Calculated properties

DFT-r2SCAN gives L10 PtHg (remark: metallic, and in good metals electrons carry most of the heat) an electronic heat conductivity λ<sub>e</sub> at 300 K by the Wiedemann–Franz–Lorenz law of 160 W/m·K, a Pugh's ratio B/G of 4.49, a speed of sound (longitudinal) of 3.37 km s⁻¹, a transverse elastic wave velocity v<sub>t</sub> of 1.40 km s⁻¹, a Debye sound velocity v<sub>D</sub> of 1.58 km s⁻¹, a Debye temperature θ<sub>D</sub> of 181 K and a κ<sub>min</sub> of 0.51 W/m·K. Experiment gives PtHg (tetragonal, P4/mmm) a Debye temperature of 206 K (199Hg Mössbauer recoil-free fraction).